According to r2SCAN + spin-orbit coupling, AlP$_{2}$O$_{6}$F [C2/c] has a r2SCAN E$_{g}$ w/ SOC of 6.54 eV.
According to r2SCAN + spin-orbit coupling, luzonite-type InGa$_{3}$P$_{4}$ [P$\bar{4}$3m] has a r2SCAN E$_{g}$ w/ SOC of 1.57 eV.
According to r2SCAN + spin-orbit coupling, RbCuGa2Cl8 [P-3] has a r2SCAN E$_{g}$ w/ SOC of 2.11 eV.
At the r2SCAN + spin-orbit coupling level, NaIr(SO$_{4}$)$_{2}$ [C2/m] shows a r2SCAN E$_{g}$ w/ SOC of 2.22 eV.
At the r2SCAN + spin-orbit coupling level, Cs2HgPb [Cmcm] shows a r2SCAN E$_{g}$ w/ SOC of 0.65 eV.
According to r2SCAN + spin-orbit coupling, monoclinic RbK3Au2Sb2 [Pm, #6] has a r2SCAN E$_{g}$ w/ SOC of 1.13 eV.
At the r2SCAN + spin-orbit coupling level, KVF$_{6}$ (potassium hexafluorovanadate(V)) [R$\bar{3}$] shows a r2SCAN E$_{g}$ w/ SOC of 3.52 eV.
According to r2SCAN + spin-orbit coupling, CsYBeTe$_{3}$ [Cmcm] has a r2SCAN E$_{g}$ w/ SOC of 1.47 eV.
According to r2SCAN + spin-orbit coupling, K$_{8}$Sb$_{2}$Te [Immm] has a r2SCAN E$_{g}$ w/ SOC of 0.98 eV.
At the r2SCAN + spin-orbit coupling level, CuAsSe [Pbcn] shows a r2SCAN E$_{g}$ w/ SOC of 0.00 eV.
At the r2SCAN + spin-orbit coupling level, CsMo$_{3}$Br$_{3}$Cl$_{4}$ [P$\bar{3}$1c] shows a r2SCAN E$_{g}$ w/ SOC of 2.90 eV.
According to r2SCAN + spin-orbit coupling, C$_{12}$H$_{6}$N$_{2}$S$_{4}$ [P2$_{1}$/c] has a r2SCAN E$_{g}$ w/ SOC of 1.87 eV.